{"compound": "IrO2(100) deposited on Y3TaO7(100)", "method": "r²SCAN+rVV10 with HSE06 band edges", "remark": "this method failed a lab check: a barrier's change between two metals on one substrate", "n-type barrier height [eV]": 2.98, "p-type barrier height [eV]": 2.08}
{"compound": "In(001) deposited on SiGe(110)", "method": "r²SCAN+rVV10 with HSE06 band edges", "remark": "this method failed a lab check: a barrier's change between two metals on one substrate", "n-type barrier height [eV]": 0.831, "p-type barrier height [eV]": 0.177}
{"compound": "La(001)/BAs(110) (zinc blende structure)", "method": "r²SCAN+rVV10 with HSE06 band edges", "n-type barrier height [eV]": 1.43}
{"compound": "YZn(100) deposited on CaO2H2(0001), coincidence cell 2", "method": "r²SCAN+rVV10 with HSE06 band edges", "remark": "this method failed a lab check: a barrier's change between two metals on one substrate", "n-type barrier height [eV]": 0.439, "p-type barrier height [eV]": 5.70}